First-principles data

LiCaAl3N4 [I41/a]
functional: HSE06 hybrid DFT
calculated least direct gap: 4.56 eV
calculated band gap with spin-orbit coupling: 4.26 eV

cubic Ca3YAs3 [P2_13], at T = 600 K
functional: r2SCAN meta-GGA
median free path (heat carriers): 7.6 nm
median speed (heat carriers): 2.5 km/s
median lifetime (heat carriers): 2.8 ps

orthorhombic Nb2Ru3Sn [Cmmm]
functional: r2SCAN meta-GGA
mean interband ε2 from 800 to 2500 nm: 21

orthorhombic diindium pentatelluride [Cmcm], spin-unpolarized
functional: r2SCAN+rVV10
density: 6.40 g/cm³
cohesive energy: 2.69 eV/atom
states at Fermi level: 0.412 per eV per atom

orthorhombic CuAgAu4 [Cmmm]
functional: r2SCAN meta-GGA
plasma frequency: 8.09 eV
rms Fermi velocity: 12.6 ×10⁵ m/s
resistivity times mean free path: 9.66 ×10⁻¹⁶ Ω m²
lowest plasma frequency: 7.87 eV
highest plasma frequency: 8.48 eV
resistivity times mean free path along best axis: 8.94 ×10⁻¹⁶ Ω m²

orthorhombic WAl2 [Cmcm]
functional: r2SCAN meta-GGA
reflectance (450 nm): 49 %
reflectance (550 nm): 45 %
reflectance (633 nm): 45 %
reflectance (650 nm): 45 %

triclinic BaGa3AlThN6 [P1]
functional: r2SCAN meta-GGA
remark: without LO-TO splitting
top optical phonon: 819 cm⁻¹

Rb2SeBr4 [I4/mmm]
functional: HSE06 hybrid DFT
calculated band gap: 2.83 eV

Ag2O3(110) grown on hexagonal Si3N4(10-10)
functional: r2SCAN+rVV10
work of separation: 2.99 J/m²
shortest distance across: 1.29 Å
interface dipole: 0.34 eV

CsNiCuH6 [P312]
functional: HSE06 hybrid DFT
calculated least direct gap: 2.08 eV
calculated band gap with spin-orbit coupling: 1.48 eV

monoclinic SrMo3O6(PO4)2 [P2_1/m]
functional: r2SCAN+U
elastic constant (C44): 13.5 GPa
elastic constant (C55): 40.8 GPa
elastic constant (C66): 6.9 GPa
elastic constant (C15): -5.7 GPa
elastic constant (C25): 2.2 GPa
elastic constant (C35): -23.6 GPa

tetragonal Ag5(PO4)Se [P4/nmm], n-type carriers
functional: HSE06+SOC
highest power factor over relaxation time (300 K): 2.2 ×10¹⁰ W/(m K² s)
highest power factor over relaxation time (600 K): 6.1 ×10¹⁰ W/(m K² s)
highest power factor over relaxation time (900 K): 11 ×10¹⁰ W/(m K² s)

orthorhombic CsYZnTe3 [Cmcm]
functional: r2SCAN+rVV10
rms displacement at 298 K (Zn, a): 0.130 Å
rms displacement at 298 K (Zn, b): 0.148 Å
rms displacement at 298 K (Zn, c): 0.118 Å
rms displacement at 298 K (Te, a): 0.111 Å
rms displacement at 298 K (Te, b): 0.123 Å
rms displacement at 298 K (Te, c): 0.113 Å

trigonal Ba6NiAg [P-31c]
functional: r2SCAN meta-GGA
field gradient Vzz (Ba): -6.79 ×10²¹ V/m²
field gradient's asymmetry (Ba): 0.34
quadrupole coupling size (Ba): 38.7 MHz
highest NQR line (Ba): 19.7 MHz

orthorhombic Mg2InSbN4 [Pmn2_1]
functional: r2SCAN meta-GGA
quadrupole coupling size (In): 59.0 MHz
highest NQR line (In): 9.31 MHz
field gradient Vzz (Sb): 0.50 ×10²¹ V/m²
field gradient's asymmetry (Sb): 0.55
quadrupole coupling size (Sb): 6.51 MHz
highest NQR line (Sb): 1.86 MHz

orthorhombic sodium trithiophosphate (110) surface [Cmc2_1], NaS termination above NaS and PO, from the bulk band edges
functional: HSE06 hybrid DFT
surface electron affinity: 2.04 eV

NiPd2Ag [P4/mmm]
functional: r2SCAN meta-GGA
shear modulus: 54 GPa
Young's modulus: 144 GPa

tetragonal Y4AsSe3 [I4/mmm]
functional: r2SCAN meta-GGA
states at the Fermi level per eV per atom of its element (Y 4d): 0.68
states at the Fermi level per eV per atom of its element (As 4s): 0.004
states at the Fermi level per eV per atom of its element (As 4p): 0.080
states at the Fermi level per eV per atom of its element (Se 4p): 0.064

cubic Cs2AgPuCl6 [Fm-3m]
functional: r2SCAN+U
site moments (Pu): 4.70 μB

orthorhombic GdY2Mg3Ru2Pt [Amm2]
functional: r2SCAN meta-GGA
states at the Fermi level per eV per atom of its element (Gd 5d): 0.26
states at the Fermi level per eV per atom of its element (Gd 4f): 0.017
states at the Fermi level per eV per atom of its element (Y 4d): 0.28
states at the Fermi level per eV per atom of its element (Ru 4d): 0.44
states at the Fermi level per eV per atom of its element (Pt 5d): 0.062

triclinic AgTiF6 [P-1]
functional: r2SCAN meta-GGA
field gradient Vzz (Ag): -24.1 ×10²¹ V/m²
field gradient's asymmetry (Ag): 0.03
field gradient Vzz (Ti): -5.93 ×10²¹ V/m²
field gradient's asymmetry (Ti): 0.07
quadrupole coupling size (Ti): 35.4 MHz
highest NQR line (Ti): 7.58 MHz

monoclinic KAu(N3)4 [C2/c]
functional: r2SCAN meta-GGA
mean electron mass: 3.80 electron masses

Ba2CaMoO6 [C2/m]
functional: r2SCAN+SOC
r2SCAN gap with the coupling: 2.57 eV

B2 iron monosilicide
functional: PBEsol+DMFT
largest lasting moment of a d shell in the paramagnet: 0.131 μB
largest instantaneous moment of a d shell: 1.553 μB

triclinic C6H6AgN3O5 [P-1]
functional: r2SCAN+rVV10
field gradient Vzz (Ag): -13.0 ×10²¹ V/m²
field gradient's asymmetry (Ag): 0.64

monoclinic Ga4TiO8 [C2/m], Ga-on-Ti antisite (Ga_Ti), at the chemical potential limit most favorable to the defect
functional: r2SCAN with HSE06 band edges
formation energy with Fermi level in mid gap: 0.73 eV

monoclinic Y2Hf2N3 [C2/m]
functional: r2SCAN meta-GGA
bulk modulus: 166 GPa

Rb2NaNpF6 [C2/m]
functional: r2SCAN+U
energy above hull: 59 meV/atom
density: 4.89 g/cm³

TbCuPb [P63mc], holes
functional: r2SCAN+SOC
remark: The undoped crystal's own electrons and holes change the coefficient by 10 μV/K or more up to 10²⁰ per cm³ at 300 K, up to 10²⁰ at 600 K and up to 10²¹ at 900 K, and the second set's often at heavier doping and lower temperature too. Those values, of which some even have their sign reversed, hang on the overlap, and on giving electrons and holes the same relaxation time. r2SCAN can close a real gap. In the DFT code and without spin-orbit coupling, HSE06 gives these bands no gap
highest power factor over relaxation time (300 K): 0.18 ×10¹⁰ W/(m K² s)
highest power factor over relaxation time (600 K): 0.93 ×10¹⁰ W/(m K² s)
highest power factor over relaxation time (900 K): 1.4 ×10¹⁰ W/(m K² s)

monoclinic CsBa2PuO6 [P2_1/c]
functional: r2SCAN meta-GGA
net moment: 0.10 μB per atom

cubic CuBeCr4S8 [F-43m]
functional: r2SCAN meta-GGA
mean Bader basin volume (Cu): 13.2 Å³
mean Bader basin volume (Be): 2.3 Å³
mean Bader basin volume (Cr): 9.4 Å³
mean Bader basin volume (S): 22.6 Å³

orthorhombic Ti6Ge5 [Ibam], neutral Ge vacancy (V_Ge), Wyckoff position 4a at (0, 0, 0.25), Ge-rich limit
functional: r2SCAN meta-GGA
unrelaxed formation energy: 2.69 eV
change of net moment: 0.0 μB